1. Sn5TeS4 [Cmc21], temperature: 600, bands: hse06, carriers: holes, doping: 19: AMSET without the carriers' screening of phonons (r²SCAN's bands fitted to HSE06's, with spin-orbit coupling) Seebeck coefficient with 10¹⁹ holes per cm³ at 600 K by AMSET 395 μV/K, peak power factor with holes at 600 K by AMSET 8.3 μW/(cm K²), peak power factor with holes at 600 K by AMSET along the best axis 11.8 μW/(cm K²), ratio of the best axis's peak power factor with holes at 600 K by AMSET to the worst axis's at that doping 2.0, peak figure of merit with holes at 600 K for an assumed lattice 0.41